Simulation summary

r²SCAN+rVV10 gives chloroform [Pnma] a first-neighbor distance r(C–H) of 1.09 Å and a first-neighbor distance r(C–Cl) of 1.77 Å.

r2SCAN meta-GGA gives the (010) surface of Ag3O4 [P21/c] (ending in O over Ag and O and, on the other side, ending in Ag over O and O) an averaged surface energy E_surf of 1.02 J/m² and a mean direction-averaged surface stress (tensile positive) of 1.8 N/m.